Simulation summary

PBEsol+DMFT gives NiPt5Co4 (P4/mmm) (at 1.5 GPa) a γ_el of 188.8 mJ/(mol K²). r²SCAN+rVV10, harmonic, at constant volume gives GaCdSbTe (R3m) a C_v (r2SCAN, harmonic, T = 298 K) of 96.4 J/(mol K). r2SCAN predicts that RuPdF6 (R-3) has a C_V at 50 K of 34.4 J/(mol K), a C_V at 100 K of 81.6 J/(mol K), a C_V at 200 K of 139.2 J/(mol K), a C_V at 298 K of 165.6 J/(mol K), a C_V at 600 K of 189.6 J/(mol K) and a C_V at 1000 K of 196.0 J/(mol K). r2SCAN gives CuCa3ON2 (P4/mmm) an energy above the ground-state hull of 28 meV atom⁻¹, a cohesion energy of 4.64 eV atom⁻¹, an electronic DOS g(E_F) of 0.29 per eV per atom, a bare electronic specific heat coefficient γ of 4.83 mJ/(mol K²) and a volumetric mass density of 3.64 g/cc. PBEsol+DMFT gives TiTa2Si3C6 (P3m1) a γ_el of 15.36 mJ/(mol K²). r2SCAN predicts that Ru2Tm5 (C2/c) has an energy above the ground-state hull of 0.0 meV atom⁻¹, an electronic DOS g(E_F) of 0.68 per eV per atom, a bare electronic specific heat coefficient γ of 11.27 mJ/(mol K²) and a volumetric mass density of 10.24 g/cc. r²SCAN+rVV10 predicts that amorphous Si52B42C6 at 2.485 g/cm³ (remark: a learned potential made the glass) has a vibrational entropy at 300 K of 1.73 k_B per atom and a ZPVE of 86.2 meV atom⁻¹. r2SCAN gives Al2Ni3Y (P6/mmm) an energy above the ground-state hull of 13 meV atom⁻¹, a cohesion energy of 4.81 eV atom⁻¹, an electronic DOS g(E_F) of 0.46 per eV per atom, a bare electronic specific heat coefficient γ of 6.54 mJ/(mol K²) and a volumetric mass density of 6.02 g/cc.